Calculated properties

At the r2SCAN+rVV10 with HSE06 band edges level, the point defect N_S in NaCl-type BaS (remark: further charges may be stable) shows a (2+/0) level relative to the valence band maximum of 0.99 eV, a (2+/0) level's depth below the conduction band minimum of 2.13 eV, an acceptor ionization energy (0/−) of 2.09 eV and a (0/−) level's depth below the conduction band minimum of 1.03 eV. At the evGW0 from r2SCAN level, La2WO6 [Pmn21] shows a smallest direct gap from eigenvalue self-consistent GW0 of 5.07 eV. At the r²SCAN level, Zr5Si3N [P63/mcm] shows a ħΩ_p of 2.7 eV, an rms Fermi velocity of 0.38 ×10⁶ m/s, a Fermi-level density of states g(E_F) summed over spin of 0.32 per eV per atom, a total e–ph coupling constant of 0.45, a λ_tr of 0.45 and a phonon energy ħω where cumulative λ_tr(ω) reaches λ_tr/2 of 16 meV. According to PBE0, LiSb3O4Cl2 [Amm2] (+1% (100) biaxial strain) has a minimum optical phonon frequency ω_min at the Γ point (imaginary modes negative) of 70.10 cm^-1. According to r²SCAN, Ba3ZrOs2O9 [P63/mmc] has a DOS(E_F) of 0.45 per eV per atom. According to PBEsol, Ag4InGaAl2S8 [Amm2] has a calculated E_g^dir of 0.829 eV. According to r2SCAN+rVV10, Nd4S3Br6 [C2/c] has a shear modulus of 18.3 GPa, an elastic modulus (E) of 49.0 GPa, a Poisson coefficient of 0.34, a volumetric mass density of 5.32 g/cm^3, a bulk modulus −V(∂P/∂V) of 51.2 GPa and a universal anisotropy factor A_U of 1.7. Experiment gives it a density of 5.35 g/cm³ (single crystal, measured density). According to r²SCAN, Y4Rh2Cu [R-3m] has a DOS(E_F) of 0.68 per eV per atom. At the HSE06 level, NaAgIrCl6 [P-31c] shows a calculated band-gap energy of 0.83 eV. At the r2SCAN+rVV10 with HSE06 band edges level, the point defect S_Sb in Sb2S3 [C2/m] (lattice site 4i, frac. coords [0.01, 0, 0.29]) (remark: further charges may be stable) shows an E_ZPL (electron capture, initial charge +1) of 1.05 eV and a classical electron capture barrier ΔE_b (initial charge +1) of 0.00 eV. At the MACE-MPA-0 (machine-learned potential) level, MgCo2Zn3SnSi [P3m1] (1 + 1 superlattice) shows a formation energy of -0.10 eV/atom. At the r²SCAN level, BaAu2Ga2 [I4/mmm] shows a phonon-induced electrical resistivity parallel to the basal plane at 300 K of 26.89 μΩ-cm, a phonon-limited resistivity along the c axis at 300 K of 63.75 μΩ-cm, an electron-phonon coupling constant λ of 0.854 and an electron mean free path λ (300 K) of 4.195 nm. At the G0W0 with spin-orbit coupling level, PtSiSb [Pbca] shows a calculated band-gap energy of 0.36 eV. At the HSE06 level, ScMoN3 [Ama2] (under biaxial strain of +4.5% in the (100) plane, other dimensions fixed) shows a calculated band-gap energy of 1.66 eV. At the r²SCAN level, Be4CN4 [P-43m] shows a B_0 of 260 GPa. According to r²SCAN, SrCuAu4Sn2 [R-3m] has a DOS(E_F) of 0.27 per eV per atom.